{"compound": "Co6PtGe4", "space_group": "P3m1", "method": "TASK", "remark": "another spin order may be lower", "magnetic moment [μB per formula unit]": 6.92}
{"compound": "Cd2PdDy", "space_group": "Cmcm", "method": "r2SCAN", "remark": "4f moments left out", "total spin moment [μB per formula unit]": 0.00}
{"compound": "Ni2FeNb", "space_group": "I4/mmm", "method": "r2SCAN", "total magnetic moment [μB/formula unit]": 2.10}
{"compound": "Co4ScB4", "space_group": "I41/acd", "method": "r2SCAN", "net magnetic moment [μB/formula unit]": 2.78}
{"compound": "PdO", "space_group": "Fm-3m", "method": "r2SCAN", "magnetic moment [μB/formula unit]": 0.00}
{"compound": "VCsSSe2", "space_group": "P-1", "method": "PBEsol", "magnetic moment [μB per formula unit]": 0.49}
{"compound": "AmO2(H2AsO4)2·H2O", "space_group": "C2/c", "method": "r2SCAN+rVV10", "net moment [μB per formula unit]": 3.0}
{"compound": "Zr2Fe3Ni", "space_group": "R-3m", "method": "r2SCAN", "total magnetic moment [μB/formula unit]": 0.00}
{"compound": "Al3AuCo2Zr3", "space_group": "P-62m", "method": "r2SCAN", "net moment [μB/formula unit]": 0.00}
{"compound": "Ca4P6N12Se", "space_group": "I-43m", "method": "r2SCAN", "total spin moment [μB/formula unit]": 0.00}
{"compound": "NiAc2Si", "space_group": "Amm2", "method": "r2SCAN", "magnetic moment per formula unit [μB]": 0.00}
{"compound": "CaMnAs2", "space_group": "P21/m", "method": "PBE", "magnetic moment [μB per formula unit]": 0.00}
{"compound": "InTlRb2S4", "space_group": "C222", "method": "r2SCAN+rVV10", "net moment per formula unit [μB]": 0.00}
{"compound": "YHf4Mn5", "space_group": "P4/mmm", "method": "r2SCAN", "remark": "another spin order may be lower", "total spin moment per formula unit [μB]": 7.88}
{"compound": "CuSe (copper(II) selenide)", "space_group": "Pbca", "method": "r2SCAN+rVV10", "net magnetic moment [μB per formula unit]": 0.00}
{"compound": "Zr3CsTe2", "space_group": "P4/nmm", "method": "rev-vdW-DF2", "magnetic moment [μB/formula unit]": 0.00}